Simulation summary

* Nb<sub>2</sub>O<sub>5</sub> (niobium(V) oxide) [Pbam, No. 55]: rev-vdW-DF2 volume of the unit cell 173.9 Å³, number of atoms in the cell 14
* BeCl2 [P3121]: SevenNet-l3i5 (machine-learned potential) volume of the unit cell 195.6 Å³, number of formula units Z 3
* HfZrTiS2Se4 [Cm]: rVV10 volume of the unit cell 429.9 Å³, number of formula units Z 2, volume per atom 23.88 Å³
* MgZrNi2 [Fm-3m]: r²SCAN volume of the unit cell 239.4 Å³, number of formula units Z 4